DFT results

Crystal; Space group; Theory; Result
GaPt2Sr2; C2/c, #15; r2SCAN; elastic stiffness constant C46 3.5 GPa
Co6WTa; P-6m2, #187; r2SCAN + SOC; μ_orb of Ta (spins ∥ c) -0.005 μB